Calculated properties

Compound  Space group  Functional  Remark  Result
Sc3Pt3Zn  Cmcm  r2SCAN  -  Fermi-level density of states g(EF) in the presence of SOC 0.65 per eV per atom; cohesive energy Ec including the spin-orbit interaction 5.23 eV/atom
Cd5ZnTeS3Se2  Cm, monoclinic  HISS+SOC  doubtful: it includes the strain energy of another functional's geometry  mixing energy relative to Cd5ZnS4Se2 and Cd5ZnTe4Se2 in the Cm structure 26.35 meV per atom